formula & space group & method & result \\
\hline
Ba3YZn4 & P4/mmm & DFT-r2SCAN & wavelength (dip in reflectance) 540 nm; reflectance (dip in reflectance) 51 % \\
DyPaN2Se & I4mm & DFT-r2SCAN & formation energy -2.1 eV per atom \\